DFT results

| compound | space group | case | theory | result |
|---|---|---|---|---|
| Mg4HfPd15 | P4/mmm | - | PBEsol+DMFT at 600 K with a fixed double counting | percentage of magnetic-ion-derived states at the poorer edge of the DMFT gap E_g, reported as 0 if E_g is zero or set by a wide band 0.00 % |
| Ni5Co | P-62m, hexagonal | j: 1.0, double counting: fixed, bands: r2scan, kelvin: 600 | r2SCAN+DMFT at 600 K with J = 1 eV and a fixed double counting | percentage of magnetic-ion-derived states at the poorer edge of the DMFT gap E_g, reported as 0 if E_g is zero or set by a wide band 0.00 % |
| Fe3Sc2Si | P6_3/mmc, hexagonal | double counting: fixed, bands: r2scan, kelvin: 600 | r2SCAN+DMFT at 600 K with a fixed double counting | percentage of magnetic-ion-derived states at the poorer edge of the DMFT gap E_g, reported as 0 if E_g is zero or set by a wide band 0.00 % |
| Mn2W2Ti | R-3m, rhombohedral | double counting: fixed, bands: r2scan, kelvin: 600 | r2SCAN+DMFT at 600 K with a fixed double counting | percentage of magnetic-ion-derived states at the poorer edge of the DMFT gap E_g, reported as 0 if E_g is zero or set by a wide band 0.00 % |
| FeMgAs | P4/nmm, tetragonal | double counting: fixed, bands: pbesol, kelvin: 600 | PBEsol+DMFT at 600 K with a fixed double counting | percentage of magnetic-ion-derived states at the poorer edge of the DMFT gap E_g, reported as 0 if E_g is zero or set by a wide band 0.00 % |
| Fe5Ge | P-3m1, trigonal | - | PBEsol+DMFT at 600 K with a fixed double counting | percentage of magnetic-ion-derived states at the poorer edge of the DMFT gap E_g, reported as 0 if E_g is zero or set by a wide band 0.00 %; site-averaged persistent magnetic moment μ_Fe in DMFT 1.65 Bohr magnetons |
| Ti4CoBi2 | I4/mcm | - | r2SCAN+DMFT at 600 K with a fixed double counting | percentage of magnetic-ion-derived states at the poorer edge of the DMFT gap E_g, reported as 0 if E_g is zero or set by a wide band 0.00 % |
| Ga5Mn2 | P4/mbm, tetragonal | - | r2SCAN+DMFT at 600 K with a fixed double counting | percentage of magnetic-ion-derived states at the poorer edge of the DMFT gap E_g, reported as 0 if E_g is zero or set by a wide band 0.00 % |
| NiHfB2O6 | R-3, rhombohedral | double counting: following, bands: pbesol, kelvin: 600 | PBEsol+DMFT at 600 K | percentage of magnetic-ion-derived states at the poorer edge of the DMFT gap E_g, reported as 0 if E_g is zero or set by a wide band 6 % |
| Ca2PtSi2 | C2/m | u: 3.0, double counting: fixed, bands: r2scan, kelvin: 600 | r2SCAN+DMFT at 600 K with U = 3 eV and a fixed double counting | percentage of magnetic-ion-derived states at the poorer edge of the DMFT gap E_g, reported as 0 if E_g is zero or set by a wide band 0.00 % |
| IrV2O6 | P42/mnm | double counting: following, bands: r2scan, kelvin: 600 | r2SCAN+DMFT at 600 K | percentage of magnetic-ion-derived states at the poorer edge of the DMFT gap E_g, reported as 0 if E_g is zero or set by a wide band 0.00 % |
| ZnMn3Nb3GeSi | P-6, hexagonal | double counting: fixed, bands: r2scan, kelvin: 600 | r2SCAN+DMFT at 600 K with a fixed double counting | percentage of magnetic-ion-derived states at the poorer edge of the DMFT gap E_g, reported as 0 if E_g is zero or set by a wide band 0.00 % |
| Ga2PdCo | Fm-3m, cubic | double counting: fixed, bands: pbesol, kelvin: 600 | PBEsol+DMFT at 600 K with a fixed double counting | percentage of magnetic-ion-derived states at the poorer edge of the DMFT gap E_g, reported as 0 if E_g is zero or set by a wide band 0.00 % |
| ZrCoSi | Pnma | double counting: fixed, kelvin: 600 | r2SCAN+DMFT at 600 K with a fixed double counting | percentage of magnetic-ion-derived states at the poorer edge of the DMFT gap E_g, reported as 0 if E_g is zero or set by a wide band 0.00 % |
| Al9Rh3Y2 | Cmcm, orthorhombic | - | PBEsol+DMFT at 600 K with a fixed double counting | percentage of magnetic-ion-derived states at the poorer edge of the DMFT gap E_g, reported as 0 if E_g is zero or set by a wide band 0.00 % |
| D019 Ti3In | P63/mmc | double counting: fixed, bands: r2scan, kelvin: 600 | r2SCAN+DMFT at 600 K with a fixed double counting | percentage of magnetic-ion-derived states at the poorer edge of the DMFT gap E_g, reported as 0 if E_g is zero or set by a wide band 0.00 % |